{"formula": "RaEu2F8", "sg": "No. 12", "xc": "r2SCAN shifted to the HSE06 gap", "refractive index at long wavelengths": 1.53, "electronic permittivity": 2.33, "refractive index at 589 nm": 1.53, "birefringence at long wavelengths": 0.018, "birefringence at 589 nm": 0.018, "Abbe number": 110}